Calculated properties

DFT (PBEsol) run on tetragonal Sr4GeS5 (No. 87) finished: volume of the conventional unit cell (Z = 2) = 506.8 Å³, volume per atom = 25.34 Å³
DFT (r2SCAN) run on rhombohedral Mn4SbSe8 (No. 166) finished: volume of the conventional unit cell (hexagonal axes, Z = 3) = 930.5 Å³
DFT (PBE) run on Co2PtPd (P4mm) finished: volume of the conventional unit cell (12 atoms) = 161.1 Å³
SCAN run on cubic zirconium tungstate (No. 198) finished: volume of the conventional unit cell = 775.3 Å³, number of atoms in the cell = 44
rVV10 run on WHfMo2S8 (P-6m2) finished: volume of the conventional unit cell = 233.6 Å³, number of formula units Z = 1
DFT (PBEsol) run on monoclinic HfTi2VO8 (No. 3) finished: volume of the conventional unit cell = 141.3 Å³, number of atoms in the cell = 12
DFT (PBE) run on monoclinic In4GaPSb4 (No. 8) finished: volume of the conventional unit cell = 657.5 Å³, number of atoms in the cell = 20
MS2 run on cubic perovskite STO finished: volume of the conventional unit cell = 60.04 Å³, number of formula units Z = 1
r2SCAN+rVV10 run on monoclinic Cu2ZnSiTe4 (No. 6) finished: volume of the conventional unit cell = 210.5 Å³, number of atoms in the cell = 8, volume per atom = 26.31 Å³
BEEF-vdW run on tetragonal Ti2Fe2Rh2SiAl (No. 115) finished: volume of the conventional unit cell = 104.8 Å³, number of formula units Z = 1
DFT (r2SCAN) run on orthorhombic Ca2Au3In5 (No. 36) finished: volume of the conventional unit cell (40 atoms) = 929.2 Å³, volume per atom = 23.23 Å³
DFT (r2SCAN) run on TaMoRu3Co3 (P-4m2) finished: volume of the conventional unit cell = 103.7 Å³, number of atoms in the cell = 8